DFT results

r2SCAN meta-GGA gives Hf2ZnSi (P2_1/m, No. 11) a volume of the conventional unit cell (Z = 2) of 141.0 Å³.

DFT-LDA predicts that SnSi3Ge4 (P-43m) has a volume of the conventional unit cell of 176.6 Å³, a number of atoms in the cell of 8 and a volume per atom of 22.08 Å³.

r2SCAN meta-GGA predicts that Ru (R-3m) has a volume of the conventional unit cell (hexagonal axes, 9 atoms) of 121.8 Å³.

PBE+D3(BJ) gives AuO4I (I-42m) (remark: doubtful) a volume of the conventional unit cell of 192.5 Å³, a number of formula units Z of 2 and a volume per atom of 16.05 Å³.